Calculated properties

Ag3VS4 (Pmn21, #31)
functional: r²SCAN
electron density of states mass: 6.4 m_e
effective density of conduction states at 300 K: 4.1e+20 per cm³
distance to the next conduction band: 0.00 eV
hole mass: 0.87 m_e
hole density of states mass: 0.91 m_e
effective density of valence states at 300 K: 2.2e+19 per cm³

RbKRuCl6 (P312)
functional: r²SCAN+rVV10
electron density of states mass: 12 m_e
effective density of conduction states at 300 K: 9.8e+20 per cm³
distance to the next conduction band of its spin: 0.03 eV
hole mass: 21 m_e
hole density of states mass: 9.2 m_e
effective density of valence states at 300 K: 7e+20 per cm³

ordered Mg0.25Zn0.75Se (I-42m, #121)
functional: r²SCAN
electron density of states mass: 0.15 m_e
effective density of conduction states at 300 K: 1.5e+18 per cm³
distance to the next conduction band: 1.19 eV
hole mass: 0.80 m_e
hole density of states mass: 2.4 m_e
effective density of valence states at 300 K: 9.1e+19 per cm³

ordered Ba0.5Ca0.5AgP (P-3m1, #164)
functional: r²SCAN
electron density of states mass: 1.5 m_e
effective density of conduction states at 300 K: 4.5e+19 per cm³
distance to the next conduction band: 0.60 eV
hole mass: 0.20 m_e
hole density of states mass: 0.39 m_e
effective density of valence states at 300 K: 6.2e+18 per cm³

C12H32S2Si4 (P-1, #2)
functional: r²SCAN+rVV10
electron density of states mass: 2.0 m_e
effective density of conduction states at 300 K: 6.9e+19 per cm³
distance to the next conduction band: 0.27 eV
hole mass: 4.7 m_e
hole density of states mass: 8.5 m_e
effective density of valence states at 300 K: 6.2e+20 per cm³

CaGa2O(BO3)2 (R32, #155)
functional: r²SCAN
electron density of states mass: 0.56 m_e
effective density of conduction states at 300 K: 1.1e+19 per cm³
distance to the next conduction band: 2.54 eV
hole mass: 23 m_e
hole density of states mass: 27 m_e
effective density of valence states at 300 K: 3.5e+21 per cm³

CsPbPO4 (Pnma)
functional: r²SCAN
electron density of states mass: 1.8 m_e
effective density of conduction states at 300 K: 6.1e+19 per cm³
distance to the next conduction band: 0.26 eV
hole mass: 3.0 m_e
hole density of states mass: 7.5 m_e
effective density of valence states at 300 K: 5.1e+20 per cm³

Bi2ZnZrO6 (R3, #146)
functional: r²SCAN
electron density of states mass: 1.5 m_e
effective density of conduction states at 300 K: 4.5e+19 per cm³
distance to the next conduction band: 0.88 eV
hole mass: 2.3 m_e
hole density of states mass: 9.4 m_e
effective density of valence states at 300 K: 7.2e+20 per cm³

Ba3CaBi2O9 (Immm, #71)
functional: r²SCAN
electron density of states mass: 0.47 m_e
effective density of conduction states at 300 K: 8.1e+18 per cm³
distance to the next conduction band: 1.73 eV
hole mass: 2.7 m_e
hole density of states mass: 3.9 m_e
effective density of valence states at 300 K: 1.9e+20 per cm³

KHfCl14 (P1, #1)
functional: r²SCAN+rVV10
electron density of states mass: 13 m_e
effective density of conduction states at 300 K: 1.2e+21 per cm³
distance to the next conduction band of its spin: 2.19 eV
distance to the conduction bottom of the other spin: 2.20 eV
hole mass: 5.4 m_e
hole density of states mass: 9.2 m_e

Ra2CaTe3 (P-3m1, #164)
functional: r²SCAN+rVV10
electron density of states mass: 0.98 m_e
effective density of conduction states at 300 K: 2.4e+19 per cm³
distance to the next conduction band: 1.22 eV
hole mass: 0.69 m_e
hole density of states mass: 0.66 m_e
effective density of valence states at 300 K: 1.3e+19 per cm³

SrAgCrTe3 (P21/m)
functional: r²SCAN+rVV10
electron density of states mass: 1.2 m_e
effective density of conduction states at 300 K: 3.5e+19 per cm³
distance to the next conduction band of its spin: 0.18 eV
hole mass: 0.42 m_e
hole density of states mass: 0.65 m_e
effective density of valence states at 300 K: 1.3e+19 per cm³

LiGaPo2 (I-42d, #122)
functional: r²SCAN+rVV10
electron density of states mass: 0.13 m_e
effective density of conduction states at 300 K: 1.2e+18 per cm³
distance to the next conduction band: 1.01 eV
hole mass: 0.42 m_e
hole density of states mass: 0.43 m_e
effective density of valence states at 300 K: 7.1e+18 per cm³

Li6Fe2O7 (P-1, #2)
functional: r²SCAN+U
electron density of states mass: 5.3 m_e
effective density of conduction states at 300 K: 3e+20 per cm³
distance to the next conduction band of its spin: 0.20 eV
hole mass: 2.6 m_e
hole density of states mass: 5.4 m_e
effective density of valence states at 300 K: 3.2e+20 per cm³

TlO(OH) (Pmn21, #31)
functional: r²SCAN
electron density of states mass: 0.21 m_e
effective density of conduction states at 300 K: 2.3e+18 per cm³
distance to the next conduction band: 4.47 eV
hole mass: 2.4 m_e
hole density of states mass: 5.2 m_e
effective density of valence states at 300 K: 3e+20 per cm³

SrHfS3 (C2/m)
functional: r²SCAN
electron density of states mass: 1.3 m_e
effective density of conduction states at 300 K: 3.5e+19 per cm³
distance to the next conduction band: 0.59 eV
hole mass: 0.85 m_e
hole density of states mass: 1.6 m_e
effective density of valence states at 300 K: 5.3e+19 per cm³